MACE-MPA-0 (machine-learned potential) run on TiWC (space group R3m) finished: lowest q = 0 optical phonon frequency ν_opt (minus sign if imaginary) = 182.9 cm⁻¹
r²SCAN+U run on CrMoO₄ (space group Pnc2) finished: ΔEf = -2.11 eV/atom
PBE0@PBE run on NaCl-type calcium monosulfide, ε_biax = +0.8% in the (111) plane finished: theoretical minimum vertical band gap = 5.099 eV; vs measured: unstrained CaS (NaCl structure, Fm-3m): smallest direct gap 5.34 eV (2 K, at X)
r²SCAN+D4 run on HfNCl (hafnium chloronitride) (space group R3̄m) finished: volumetric mass density = 7.34 g/cm^3, E_compound − E_competing phases = -158 meV/atom